Calculated properties

With rev-vdW-DF2, we obtain for Pd2AuCu2 (space group C2/m) a cell volume V (10 atoms) of 144.4 Å³.
Calculations on Sm2Mn3Sb4S12 (space group C2/m) with BLYP yield a cell volume V (Z = 2) of 1125 Å³.
With r2SCAN meta-GGA, we obtain for TaBeAs (space group Pnma) a cell volume V of 167.3 Å³, a number of formula units Z of 4 and a volume per atom of 13.94 Å³.
Calculations on CdZn5O6 (space group P3m1) with PET-OMat-S (machine-learned potential) yield a cell volume V (Z = 1) of 157.2 Å³ and a volume per atom of 13.10 Å³.
With DFT (PBEsol), we obtain for ScNi4In (space group Cmmm) a cell volume V (Z = 2) of 169.0 Å³.
With r2SCAN meta-GGA, we obtain for LaCoCu4 (space group Cmmm) a cell volume V (Z = 2) of 183.4 Å³.
Calculations on CaZn2P2 (space group P-3m1) with DFT (PBEsol) yield a cell volume V of 92.66 Å³ and a number of formula units Z of 1.
With r2SCAN+rVV10, we obtain for CsPbSb (space group P-4m2) a cell volume V (12 atoms) of 498.0 Å³ and a volume per atom of 41.50 Å³.
With r2SCAN meta-GGA, we obtain for ordered MgS0.6Te0.4 (space group Immm) a cell volume V (20 atoms) of 421.1 Å³.
With r2SCAN+D4, we obtain for Ag2PS3 (space group P-1) a cell volume V of 259.8 Å³, a number of atoms in the cell of 12 and a volume per atom of 21.65 Å³.
Calculations on thortveitite-type In2Ge2O7 with PET-MAD-S 1.6+D3(BJ) (machine-learned potential) yield a cell volume V of 283.1 Å³, a number of formula units Z of 2 and a volume per atom of 12.87 Å³.
With DFT (PBEsol), we obtain for GeZrO3 (space group Pm-3m) a cell volume V of 68.46 Å³ and a number of formula units Z of 1.
With r2SCAN+U, we obtain for CuTa16Mo7O48 (space group P1) a cell volume V (Z = 1) of 856.8 Å³.
Calculations on MnAu5 (space group Cmmm) with HSE03 yield a cell volume V (Z = 2) of 209.1 Å³ and a volume per atom of 17.43 Å³.
With MACE-MPA-0 (machine-learned potential), we obtain for CsMnI3 (space group P63/mmc) a cell volume V of 428.3 Å³ and a number of formula units Z of 2.
Calculations on Zr2VSe6 (space group C2/m) with HSE06+D3(BJ) yield a cell volume V of 415.3 Å³ and a number of atoms in the cell of 18.